Calculated properties

TlAlH4 (space group I-4m2) was studied in PBE, where its unit cell volume (Z = 2) equals 184.5 Å³.